r2SCAN+SOC gives tetragonal Zn2Ir2B in P4/mbm a computed energy gap of 0.0 eV.